Calculated properties

HgCsSbS3 in Cmc21 by r2SCAN+rVV10 → cell volume 698.6 Å³, number of atoms in the cell 24
Cu2TaMg in P4/mmm by DFT (r2SCAN) → cell volume (Z = 1) 59.47 Å³